ordered Cd0.2Zn0.8O (I4/mmm, #139) (+2% (001) biaxial strain, out-of-plane dimension fixed) was studied in HSE, where its calculated minimum direct band gap equals 2.782 eV.
A (0001) slab of hexagonal YH3O3 (film 8.7 angstroms in thickness) was studied in HSE12s, where its calculated minimum direct band gap equals 5.748 eV.